Calculated properties

Crystal; Symmetry; Theory; Mean bond length at the Nb site for 6-fold coordination [Å]; Mean bond length at the Ta site for 6-fold coordination [Å]
Cu4Ta3NbO12; C2; HSE06; 2.003; 2.001